DFT results

Task: estimate the DFT (r2SCAN) result for crystalline W3Ta/a-Al2O3 (remark: a learned potential made the glass).
Answer: vacuum WF of the gate electrode with the dielectric removed 4.790 eV and unrelaxed work of separation 2.699 J/m^2

Q: What does DFT (r2SCAN) give for largely disordered NiTl/a-ZrO2, interfacial oxygen 4.5 nm⁻² (remark: a learned potential made the glass)?
A: The vacuum WF of the gate electrode with the dielectric removed is 4.112 eV.

Q: What does DFT (r2SCAN) give for crystalline CrPt/a-HfO2 (remark: a learned potential made the glass)?
A: The vacuum WF of the gate electrode with the dielectric removed is 4.880 eV and the unrelaxed work of separation is 2.486 J/m^2.

Q: What does DFT (r2SCAN) give for largely disordered SrZr/a-Al2O3 (remark: a learned potential made the glass)?
A: The vacuum WF of the gate electrode with the dielectric removed is 2.635 eV and the unrelaxed work of separation is 3.328 J/m^2.

Task: estimate the DFT (r2SCAN) result for Ni3Zn/a-HfSiO4 (remark: a learned potential made the glass).
Answer: vacuum WF of the gate electrode with the dielectric removed 4.233 eV and unrelaxed work of separation 0.812 J/m^2

Q: What does DFT (r2SCAN) give for Fe3Ca/a-ZrO2 (remark: a learned potential made the glass)?
A: The vacuum WF of the gate electrode with the dielectric removed is 2.889 eV and the unrelaxed work of separation is 2.774 J/m^2.